{"compound": "tetragonal Mn4Cu3As4 (manganese copper arsenide)", "space_group": "I-42m", "method": "DFT (r2SCAN)", "largest atom-resolved magnetic moment [μB]": 3.95, "saturation magnetization [T]": 0.00, "magnitude of the spin polarization at the Fermi level [%]": 0.0, "ferromagnetic stabilization energy relative to the lowest competing magnetic order [meV per magnetic atom]": -173}
{"compound": "trigonal MnFe2O6 (manganese iron oxide)", "space_group": "P312", "method": "r²SCAN+U", "mean atomic volume [Å³/atom]": 9.5}
{"compound": "triclinic MnWO3F3", "space_group": "P1", "method": "r²SCAN+U", "shear modulus of elasticity [GPa]": 42.5, "tensile modulus [GPa]": 90}
{"compound": "triclinic Na23Tb3Mn10O36 (sodium terbium manganese oxide)", "space_group": "P1", "method": "r²SCAN+U", "remark": "4f levels left out", "theoretical band gap [eV]": 1.89}
{"compound": "NaCrO2(SO4)", "space_group": "Ama2", "method": "r²SCAN+U", "theoretical min. direct gap [eV]": 1.29}
{"compound": "tetragonal ScSi2TaO8", "space_group": "I-4m2", "system": "+2% uniaxial strain along [001]", "method": "MACE-MPA-0+D3(BJ) (machine-learned potential)", "mean atomic volume [Å³/atom]": 10.7}
{"compound": "orthorhombic LiNiMnO4 (lithium nickel manganese oxide)", "space_group": "Imma", "method": "DFT (r2SCAN)", "theoretical min. direct gap [eV]": 0.71}
{"compound": "tetragonal Hf2Si (hafnium silicide)", "space_group": "I4/mcm", "method": "DFT (PBEsol)", "mean atomic volume [Å³/atom]": 18.1}